DFT results

| formula | symmetry | case | theory | result |
|---|---|---|---|---|
| Ag2CuAl | P4/mmm | on the lattice of Ni2CuAl | HISS | mean density of states in a window of roughly ±0.2 eV centred on EF 0.182 states/eV per atom; mean Fermi velocity ⟨vF⟩ 14.60 10⁵ m/s; elastic stiffness coefficient c11 585.0 GPa; elastic stiffness coefficient c12 331.0 GPa; elastic stiffness coefficient c13 454.1 GPa; elastic stiffness coefficient c33 438.8 GPa |
| tetragonal BaLaCuO4 | #107 | +3% biaxial strain in the (001) plane, other dimensions held | r2SCAN | mean density of states in a window of roughly ±0.2 eV centred on EF 0.257 states/eV per atom; total energy per atom referenced to zero strain 21.13 meV/atom; average in-plane normal stress (+ tensile, − compressive) 7.484 GPa |